DFT results

1. As2BiIn6Ti15 (Fmmm, #69): GGA-PBEsol volume of the conventional unit cell 1659 Å³, number of formula units Z 4
2. CuGd3S7Sn (P63, #173): r²SCAN conventional cell volume (24 atoms) 523.4 Å³
3. NbPtTe4 (P2/m): r2SCAN+D3(BJ) unit cell volume 162.2 Å³, number of atoms in the cell 6, volume per atom 27.04 Å³
4. Cs3Cu2I5 (Pnma, #62): GGA-PBEsol unit-cell volume 1639 Å³, number of atoms in the cell 40
5. Ni3Si (trinickel silicide) (Pm-3m, #221): LDA unit cell volume (4 atoms) 40.26 Å³
6. CuOSr (P4/nmm, #129): r²SCAN conventional cell volume 291.8 Å³, number of atoms in the cell 18, volume per atom 16.21 Å³
7. In4AlP3As2 (R3m): MACE-MPA-0 (machine-learned potential) unit cell volume (hexagonal axes) 795.2 Å³, number of formula units Z 3
8. rutile-type nickel fluoride: MACE-MPA-0 (machine-learned potential) cell volume 68.01 Å³, number of atoms in the cell 6, volume per atom 11.33 Å³
9. AlIr4Sc3 (Pmmm, #47): r²SCAN cell volume 126.0 Å³, number of formula units Z 1
10. wurtzite-derived zinc silicon nitride: rVV10 volume of the conventional unit cell (16 atoms) 170.9 Å³
11. Ba2CuSi (Cmcm, #63): r²SCAN conventional cell volume 452.5 Å³, number of formula units Z 4
12. Ag2PuTe4Tl2 (C2/m, #12): r2SCAN+rVV10 unit-cell volume (Z = 2) 550.1 Å³
13. Ga2SeSi (I-42d, #122): PET-OMAD-S+D3(BJ) (machine-learned potential) unit-cell volume (Z = 4) 354.9 Å³, volume per atom 22.18 Å³
14. Al4CuRh (I422, #97): GGA-PBE cell volume V 183.6 Å³, number of atoms in the cell 12
15. Al2Ga2NP3 (Cm, #8): GFN1-xTB (tight binding) cell volume V 618.3 Å³, number of atoms in the cell 32
16. CdHgSeTe (R3m): PET-OMAD-S (machine-learned potential) unit-cell volume (hexagonal axes) 376.5 Å³, number of formula units Z 3, volume per atom 31.37 Å³
17. Pt2Cu3Zn (Cmmm): r²SCAN unit cell volume 157.4 Å³, number of atoms in the cell 12
18. NbO4Zr (P21/c, #14): r²SCAN cell volume V 149.3 Å³, number of atoms in the cell 12, volume per atom 12.44 Å³
19. Cr3Si-type AsV3: r²SCAN volume of the unit cell 104.1 Å³, number of formula units Z 2
20. Pt4Sn6As3Te3 (R3): r²SCAN conventional cell volume (hexagonal axes) 1199 Å³, number of formula units Z 3
21. Mn2FeSb (F-43m): GGA-PBEsol (remark: doubtful) unit cell volume 204.6 Å³, number of formula units Z 4
22. Al2Lu3NY3 (Fmm2, #42): r²SCAN volume of the unit cell 842.1 Å³, number of formula units Z 4, volume per atom 23.39 Å³
23. Cd2Sb2O7 (Fd-3m): r²SCAN unit cell volume 1092 Å³, number of atoms in the cell 88, volume per atom 12.41 Å³
24. BrCs2I5Si (I4mm, #107): GGA-PBEsol conventional cell volume 707.4 Å³, number of atoms in the cell 18